Calculations on O vacancy in Sr2CuGaO3S (space group P4/nmm) (site 4f at 0.75 0.25 0.29) with r2SCAN with HSE06 band edges (remark: further charges may be stable) yield a zero phonon line (electron capture at charge +1) of 1.05 eV, a relaxation energy (electron capture at charge +1) of 0.67 eV, a mean phonon energy (electron capture at charge +1) of 39 meV, a lower bound on the Huang Rhys factor (electron capture at charge +1) of 17.1 and a classical barrier to nonradiative capture (electron capture at charge +1) of 0.05 eV.

With r2SCAN with HSE06 band edges, we obtain for a vacant tin site in Cu2CdSnSe2S2 (space group C2, no. 5) (remark: further charges may be stable) a zero phonon line (electron capture at charge +2) of 0.57 eV, a relaxation energy (electron capture at charge +2) of 0.29 eV, a mean phonon energy (electron capture at charge +2) of 20 meV, a lower bound on the Huang Rhys factor (electron capture at charge +2) of 14.6 and a classical barrier to nonradiative capture (electron capture at charge +2) of 0.07 eV.

Calculations on O vacancy in kyanite (Al2SiO5) (space group P-1) (site 2i at 0.44 0.72 0.94) with HSE06 (remark: further charges may be stable) yield a zero phonon line (electron capture at charge +1) of 4.51 eV, a relaxation energy (electron capture at charge +1) of 1.76 eV, a mean phonon energy (electron capture at charge +1) of 77 meV, a lower bound on the Huang Rhys factor (electron capture at charge +1) of 22.8, a classical barrier to nonradiative capture (electron capture at charge +1) of 1.07 eV and an emission peak if radiative (electron capture at charge +1) of 2.74 eV.

With r2SCAN with HSE06 band edges, we obtain for Lu on Nb's site in fergusonite LuNbO4 (space group C2/c) (remark: further charges may be stable) a zero phonon line (electron capture at charge -1) of 3.82 eV, a relaxation energy (electron capture at charge -1) of 1.10 eV, a mean phonon energy (electron capture at charge -1) of 46 meV, a lower bound on the Huang Rhys factor (electron capture at charge -1) of 24.0, a classical barrier to nonradiative capture (electron capture at charge -1) of 1.68 eV and an emission peak if radiative (electron capture at charge -1) of 2.72 eV.

Calculations on a carbon-on-nitrogen substitution in Li(NH3)BH4 (space group Pnma, no. 62) with r2SCAN+rVV10 with HSE06 band edges yield a zero phonon line (hole capture at charge -1) of 5.18 eV, a relaxation energy (hole capture at charge -1) of 1.75 eV, an emission peak if radiative (hole capture at charge -1) of 3.43 eV and an emission width at 300 K (hole capture at charge -1) of 1.03 eV.

With r2SCAN with HSE06 band edges, we obtain for Al vacancy in In2AlN3 (space group Cmc21) (remark: further charges may be stable) a zero phonon line (hole capture at charge +2) of 1.11 eV, a relaxation energy (hole capture at charge +2) of 0.67 eV, a mean phonon energy (hole capture at charge +2) of 69 meV, a lower bound on the Huang Rhys factor (hole capture at charge +2) of 9.7 and a classical barrier to nonradiative capture (hole capture at charge +2) of 0.07 eV.

With r2SCAN with HSE06 band edges, we obtain for a zinc interstitial in 10H-ZnS (remark: further charges may be stable) a zero phonon line (hole capture at charge +1) of 2.24 eV, a relaxation energy (hole capture at charge +1) of 0.84 eV, an emission peak if radiative (hole capture at charge +1) of 1.40 eV and an emission width at 300 K (hole capture at charge +1) of 0.51 eV.

Calculations on a bromine interstitial in PrOBr (space group P4/nmm, no. 129) with r2SCAN+rVV10 with HSE06 band edges yield a zero phonon line (electron capture at charge 0) of 3.39 eV, a relaxation energy (electron capture at charge 0) of 1.14 eV, a mean phonon energy (electron capture at charge 0) of 24 meV, a classical barrier to nonradiative capture (electron capture at charge 0) of 1.12 eV, an emission peak if radiative (electron capture at charge 0) of 2.25 eV and an emission width at 300 K (electron capture at charge 0) of 0.59 eV.

With r2SCAN with HSE06 band edges, we obtain for Hf on Ba's site in Ba3HfF10 (space group Cmcm) (site 4c at 0 0.11 0.25) a zero phonon line (hole capture at charge 0) of 6.93 eV, a relaxation energy (hole capture at charge 0) of 1.90 eV, a mean phonon energy (hole capture at charge 0) of 30 meV, an emission peak if radiative (hole capture at charge 0) of 5.04 eV and an emission width at 300 K (hole capture at charge 0) of 0.78 eV.

Calculations on a nitrogen-on-oxygen substitution in Bi2(SeO3)2(SeO4) (space group C2/c, no. 15) (site 8f at 0.21 0.4 0.02) with r2SCAN with HSE06 band edges yield a zero phonon line (electron capture at charge 0) of 3.51 eV, a relaxation energy (electron capture at charge 0) of 1.23 eV, a mean phonon energy (electron capture at charge 0) of 43 meV, a lower bound on the Huang Rhys factor (electron capture at charge 0) of 28.4, a classical barrier to nonradiative capture (electron capture at charge 0) of 1.05 eV and an emission peak if radiative (electron capture at charge 0) of 2.28 eV.

With r2SCAN+rVV10 with HSE06 band edges, we obtain for a vacant sulfur site in SrAu2S2 (space group I4_1/amd, no. 141) a zero phonon line (hole capture at charge -2) of 1.82 eV, a relaxation energy (hole capture at charge -2) of 0.46 eV, an emission peak if radiative (hole capture at charge -2) of 1.36 eV and an emission width at 300 K (hole capture at charge -2) of 0.37 eV.

Calculations on a nitrogen-on-indium antisite defect in InAl7N8 (space group Cm, no. 8) with DD-RSH-CAM yield a zero phonon line (hole capture at charge 0) of 2.98 eV, a relaxation energy (hole capture at charge 0) of 1.15 eV, a mean phonon energy (hole capture at charge 0) of 67 meV, a lower bound on the Huang Rhys factor (hole capture at charge 0) of 17.1, a classical barrier to nonradiative capture (hole capture at charge 0) of 0.73 eV and an emission peak if radiative (hole capture at charge 0) of 1.83 eV.

With r2SCAN with HSE06 band edges, we obtain for a vacant fluorine site in rutile-type ZnF2 a zero phonon line (hole capture at charge -1) of 4.48 eV, a relaxation energy (hole capture at charge -1) of 1.93 eV, a mean phonon energy (hole capture at charge -1) of 36 meV, a lower bound on the Huang Rhys factor (hole capture at charge -1) of 53.3, a classical barrier to nonradiative capture (hole capture at charge -1) of 0.84 eV and an emission peak if radiative (hole capture at charge -1) of 2.55 eV.

Calculations on the hydrogen interstitial in 2H-WS2 with r2SCAN+rVV10 with HSE06 band edges yield a zero phonon line (hole capture at charge 0) of 1.01 eV, a relaxation energy (hole capture at charge 0) of 0.42 eV, a mean phonon energy (hole capture at charge 0) of 47 meV, a classical barrier to nonradiative capture (hole capture at charge 0) of 0.21 eV, an emission peak if radiative (hole capture at charge 0) of 0.60 eV and an emission width at 300 K (hole capture at charge 0) of 0.39 eV.

Calculations on an erbium-on-hafnium substitution in HfSnO4 (space group Cmmm, no. 65) with r2SCAN with HSE06 band edges (remark: further charges may be stable) yield a zero phonon line (electron capture at charge 0) of 3.48 eV, a relaxation energy (electron capture at charge 0) of 1.14 eV, a mean phonon energy (electron capture at charge 0) of 53 meV, a lower bound on the Huang Rhys factor (electron capture at charge 0) of 21.4, a classical barrier to nonradiative capture (electron capture at charge 0) of 1.21 eV and an emission peak if radiative (electron capture at charge 0) of 2.35 eV.

With r2SCAN+rVV10 with HSE06 band edges, we obtain for interstitial Si in SnSiSe3 (space group P21/c) (remark: further charges may be stable) a zero phonon line (electron capture at charge +2) of 1.14 eV, a relaxation energy (electron capture at charge +2) of 0.65 eV, a mean phonon energy (electron capture at charge +2) of 8 meV, a lower bound on the Huang Rhys factor (electron capture at charge +2) of 80.4, a classical barrier to nonradiative capture (electron capture at charge +2) of 0.09 eV and an emission peak if radiative (electron capture at charge +2) of 0.49 eV.

Calculations on F on O's site in BiScO3 (space group C2/c) (site 8f at 0.15 0.03 0.83) with r2SCAN with HSE06 band edges yield a zero phonon line (hole capture at charge 0) of 3.49 eV, a relaxation energy (hole capture at charge 0) of 1.72 eV, a mean phonon energy (hole capture at charge 0) of 29 meV, a lower bound on the Huang Rhys factor (hole capture at charge 0) of 60.3, a classical barrier to nonradiative capture (hole capture at charge 0) of 0.45 eV and an emission peak if radiative (hole capture at charge 0) of 1.77 eV.

With r2SCAN with HSE06 band edges, we obtain for an oxygen interstitial in PbSb2O6-type CaSb2O6 a zero phonon line (electron capture at charge +1) of 3.13 eV, a relaxation energy (electron capture at charge +1) of 1.42 eV, a mean phonon energy (electron capture at charge +1) of 88 meV, a lower bound on the Huang Rhys factor (electron capture at charge +1) of 16.0 and an emission peak if radiative (electron capture at charge +1) of 1.71 eV.

With r2SCAN+rVV10 with HSE06 band edges, we obtain for V on Zn's site in AgZnGaTe3 (space group Cm) a zero phonon line (electron capture at charge +1) of 0.78 eV, a relaxation energy (electron capture at charge +1) of 0.21 eV, a mean phonon energy (electron capture at charge +1) of 14 meV, a lower bound on the Huang Rhys factor (electron capture at charge +1) of 14.7, a classical barrier to nonradiative capture (electron capture at charge +1) of 0.40 eV and an emission peak if radiative (electron capture at charge +1) of 0.57 eV.

With r2SCAN with HSE06 band edges, we obtain for a vacant oxygen site in low-temperature monoclinic BiPO4 (site 4e at 0.41 0.2 0.12) (remark: further charges may be stable) a zero phonon line (hole capture at charge 0) of 2.68 eV, a relaxation energy (hole capture at charge 0) of 1.42 eV, a mean phonon energy (hole capture at charge 0) of 65 meV, a lower bound on the Huang Rhys factor (hole capture at charge 0) of 21.8, a classical barrier to nonradiative capture (hole capture at charge 0) of 0.28 eV and an emission peak if radiative (hole capture at charge 0) of 1.26 eV.

Calculations on an iron-on-copper substitution in CaCu2O4 (space group I4_1/a, no. 88) with r2SCAN with HSE06 band edges yield a zero phonon line (hole capture at charge 0) of 1.62 eV, a relaxation energy (hole capture at charge 0) of 0.14 eV, an emission peak if radiative (hole capture at charge 0) of 1.49 eV and an emission width at 300 K (hole capture at charge 0) of 0.20 eV.

Calculations on O vacancy in Tb3WO6(BO3) (space group P63) (site 6c at 0.2 0.73 0.67) with r2SCAN with HSE06 band edges (remark: further charges may be stable) yield a zero phonon line (hole capture at charge +1) of 3.52 eV, a relaxation energy (hole capture at charge +1) of 1.48 eV, a mean phonon energy (hole capture at charge +1) of 55 meV, a lower bound on the Huang Rhys factor (hole capture at charge +1) of 26.8, a classical barrier to nonradiative capture (hole capture at charge +1) of 0.70 eV and an emission peak if radiative (hole capture at charge +1) of 2.03 eV.

With r2SCAN with HSE06 band edges, we obtain for an antimony-on-germanium substitution in Lu2Ge2O7 (space group P-1, no. 2) (site 2i at 0.23 0.94 0.35) a zero phonon line (hole capture at charge -1) of 3.26 eV, a relaxation energy (hole capture at charge -1) of 1.81 eV, a mean phonon energy (hole capture at charge -1) of 33 meV, a lower bound on the Huang Rhys factor (hole capture at charge -1) of 54.3 and an emission peak if radiative (hole capture at charge -1) of 1.45 eV.

Calculations on a vacant oxygen site in Ca2Hf7O16 (space group R-3, no. 148) (site 6c at 0 0 0.43) with r2SCAN with HSE06 band edges (remark: further charges may be stable) yield a zero phonon line (hole capture at charge 0) of 3.93 eV, a relaxation energy (hole capture at charge 0) of 1.18 eV, a mean phonon energy (hole capture at charge 0) of 49 meV, a lower bound on the Huang Rhys factor (hole capture at charge 0) of 24.2 and an emission peak if radiative (hole capture at charge 0) of 2.75 eV.

With DD-RSH-CAM, we obtain for a fluorine-on-oxygen substitution in B-Ta2O5 (site 8f at 0.11 0.45 0.97) (remark: further charges may be stable) a zero phonon line (hole capture at charge 0) of 5.00 eV, a relaxation energy (hole capture at charge 0) of 0.82 eV, a mean phonon energy (hole capture at charge 0) of 92 meV, a lower bound on the Huang Rhys factor (hole capture at charge 0) of 9.0, a classical barrier to nonradiative capture (hole capture at charge 0) of 5.29 eV and an emission peak if radiative (hole capture at charge 0) of 4.18 eV.